DFT results

r2SCAN meta-GGA predicts that tetragonal MnNi6Al [P4/mmm, No. 123] has a Mn magnetic moment of 3.53 μ_B and an Al magnetic moment of -0.04 μ_B. r2SCAN+U predicts that monoclinic NaNi3O6 [C2/m, No. 12] has an avg. Bader charge (Na) of 0.90 e, an avg. Bader charge (Ni) of 1.51 e and an avg. Bader charge (O) of -0.91 e. r2SCAN meta-GGA predicts that rhombohedral Pt4CuZnAl2 [R-3m, No. 166] has an EFG asymmetry parameter η at the Al site of 0.00, an Al quadrupolar coupling constant CQ (absolute value) of 0.416 MHz and a position of the highest-frequency peak in the aluminum NQR spectrum of 0.125 MHz. r2SCAN meta-GGA gives tetragonal TiPd14In [P4/mmm, No. 123] an average imaginary part of the interband relative permittivity (800–2500 nm) of 55. r2SCAN meta-GGA predicts that monoclinic Ir2CuZn [C2/m, No. 12] has an ε2^inter(0.5 eV) of 62, an ε2^inter(0.75 eV) of 44, an ε2^inter(1 eV) of 33, an ε2^inter(1.25 eV) of 30, an ε2^inter(1.5 eV) of 25 and an ε2^inter(2 eV) of 30. r2SCAN with HSE06 band edges gives a Ge dopant on a B site (Ge_B) in calcite-type indium borate (at the defect's most favorable μ limit) a defect formation energy with EF halfway between the VBM and CBM of 0.87 eV. r2SCAN meta-GGA predicts that Y2Sc2Sn2C [I4/mmm] has a 5p orbital population per Sn atom (occupied states) of 3.4, a mean energy of the filled tin 5p states measured from the Fermi level of -2.15 eV, a 2p orbital population per C atom (occupied states) of 3.4 and a mean energy of the filled carbon 2p states measured from the Fermi level of -2.67 eV. r2SCAN meta-GGA gives tetragonal Mn3Al5 [I4/mmm, No. 139] a shear modulus of 86 GPa and an E of 200 GPa. r2SCAN meta-GGA predicts that tetragonal Pd5AuBi [P4/mmm, No. 123] has a 4d orbital population per Pd atom (occupied states) of 9.4, a mean energy of the filled palladium 4d states measured from the Fermi level of -2.42 eV, a 5d orbital population per Au atom (occupied states) of 9.7, a mean energy of the filled gold 5d states measured from the Fermi level of -4.01 eV, a 6s orbital population per Bi atom (occupied states) of 1.7 and a mean energy of the filled bismuth 6s states measured from the Fermi level of -11.50 eV. r2SCAN meta-GGA gives monoclinic Ba2WO3F4 [Cc, No. 9] a ratio of bulk modulus to shear modulus of 2.17, a longitudinal speed of sound of 4.15 km/s, a transverse sound velocity of 2.21 km/s, an average sound velocity of 2.47 km/s, a Debye temperature (ΘD) of 294 K and a κL,min of 0.76 W/mK. HSE06 hybrid DFT predicts that rhombohedral ordered Cd0.75Zn0.25S0.5Te0.5 [R3m, No. 160] ((0001) in-plane biaxial strain of +1%, no out-of-plane cell relaxation) has a calculated band gap Eg of 0.96 eV. r2SCAN meta-GGA predicts that rhombohedral Lu6IrO12 [R-3, No. 148] has a shear modulus of 74.1 GPa, an E of 193 GPa, a lateral contraction ratio ν of 0.30, a density of 9.85 g/cm3, a bulk modulus of elasticity of 164 GPa and a universal anisotropy of 0.25.